Computed values

| compound | space group | theory | result |
|---|---|---|---|
| NaAgTe | P6$_{3}$/mmc, #194 | WC | lowest zone-center optical phonon frequency (negative if imaginary) -38.12 cm^-1 |
| Ti4Rh3Pd | Pmma | r2SCAN | electric field gradient (EFG) V$_{zz}$ at palladium nuclei 5.46 ×10²¹ V/m²; EFG asymmetry parameter η at the Pd site 0.30; magnitude of e²qQ/h at the Pd site 87.1 MHz; highest zero-field quadrupole resonance frequency of the Pd nuclei 25.7 MHz |